Na3Ca(BO3)2 in P-3m1 was studied in HSE06 hybrid DFT, where its computed gap of one spin equals 5.11 eV.

Within PET-OMATPES (a learned potential that was trained on r²SCAN), at its own relaxed structure and not DFT's, zinc-blende BeS is found to have a volume of 14.4 Å³ per atom.